formula	symmetry	system	theory	result
CuAu-ordered CuAlSe2	P-4m2, #115	-	r²SCAN+rVV10	mean vibrational wavenumber of the Cu sublattice 112 cm⁻¹; mean vibrational wavenumber of the Al sublattice 288 cm⁻¹; mean vibrational wavenumber of the Se sublattice 146 cm⁻¹
Tl4GeS4	Cc, #9	hole-type charge carriers	r²SCAN with spin–orbit coupling	highest power factor normalised by the relaxation time at 300 K 11 ×10¹⁰ W/(m K² s); highest power factor normalised by the relaxation time at 600 K 16 ×10¹⁰ W/(m K² s); highest power factor normalised by the relaxation time at 900 K 18 ×10¹⁰ W/(m K² s)
Sr2YbSbO6	P2_1/c, #14	600 K	DFT-r2SCAN	lattice thermal conductivity κL 2.0 W/(m K); isotopically pure κph 2.0 W/(m K); lattice thermal conductivity of a polycrystal with 100 nm grains 1.7 W/(m K); lattice component of thermal diffusivity 0.69 mm²/s; CV 2.83 MJ/(m³ K); specific-heat-weighted anharmonic phonon linewidth in percent of frequency 5.7
WMoSn	I4/mmm, #139	(001)-plane biaxial strain: +1%	HSE12s	volume per atom 18.6 Å³ per atom